IrPdTe3 (space group Cmc2_1, No. 36); DFT (r2SCAN); interband ε2 (3 eV) 14; interband ε2 (5 eV) 8.3
Pd3Si3Ti (space group P-62m, No. 189); DFT (r2SCAN); density 7.54 g/cm³; energy above competing phases 94 meV/atom; cohesive energy 5.00 eV/atom; states at Fermi level 0.39 per eV per atom